Calculated properties

We ran r2SCAN + SOC on ScPSe2S2 in P-1 and found that its valence spin splitting is 0.00 meV, its valence spin splitting coefficient α is 0.00 eV Å, its conduction spin splitting is 0.00 meV and its conduction spin splitting coefficient α is 0.00 eV Å.
We ran r2SCAN + SOC on Rb3AgCr2O8 in P-3m1 and found that its valence spin splitting is 0.00 meV, its valence spin splitting coefficient α is 0.00 eV Å, its conduction spin splitting is 0.00 meV and its conduction spin splitting coefficient α is 0.00 eV Å.
We ran r2SCAN + SOC on C10H12Cl2N2 in P21/c and found that its valence spin splitting is 0.00 meV, its valence spin splitting coefficient α is 0.00 eV Å, its conduction spin splitting is 0.00 meV and its conduction spin splitting coefficient α is 0.00 eV Å.
We ran r2SCAN + SOC on La3NBr6 in Pbca and found that its valence spin splitting is 0.00 meV, its valence spin splitting coefficient α is 0.00 eV Å, its conduction spin splitting is 0.00 meV and its conduction spin splitting coefficient α is 0.00 eV Å.
When C12H8CdN4O2 in P21/c is calculated with r2SCAN + SOC, the valence spin splitting is 0.00 meV, the valence spin splitting coefficient α is 0.00 eV Å, the conduction spin splitting is 0.00 meV and the conduction spin splitting coefficient α is 0.00 eV Å.
When β-MgMoO4 is calculated with r2SCAN + SOC, the valence spin splitting is 0.00 meV, the valence spin splitting coefficient α is 0.00 eV Å, the conduction spin splitting is 0.00 meV and the conduction spin splitting coefficient α is 0.00 eV Å.
When Ag3SbO4 in P4122 is calculated with r2SCAN + SOC, the valence spin splitting is 15 meV, the valence spin splitting coefficient α is 0.13 eV Å and the conduction spin splitting is 0.00 meV.
We ran r2SCAN + SOC on MgBeTe2 in Pmn21 and found that its valence spin splitting is 0.00 meV, its valence spin splitting coefficient α is 0.24 eV Å and its conduction spin splitting is 0.00 meV.
When K5CuO2Se in P4/mmm is calculated with r2SCAN + SOC, the valence spin splitting is 0.00 meV, the valence spin splitting coefficient α is 0.00 eV Å, the conduction spin splitting is 0.00 meV and the conduction spin splitting coefficient α is 0.00 eV Å.
When CsGeIBr2 in P4/mmm is calculated with r2SCAN + SOC, the valence spin splitting is 0.00 meV, the valence spin splitting coefficient α is 0.00 eV Å, the conduction split off energy is 0.20 eV, the conduction spin splitting is 0.00 meV and the conduction spin splitting coefficient α is 0.00 eV Å.
We ran r2SCAN + SOC on Tl5Se2I in I4/mcm and found that its valence spin splitting is 0.00 meV, its valence spin splitting coefficient α is 0.00 eV Å, its conduction spin splitting is 0.00 meV and its conduction spin splitting coefficient α is 0.00 eV Å.
When Sr3NiP2 in Pnma is calculated with r2SCAN + SOC, the valence spin splitting is 0.00 meV, the valence spin splitting coefficient α is 0.00 eV Å, the conduction spin splitting is 0.00 meV and the conduction spin splitting coefficient α is 0.00 eV Å.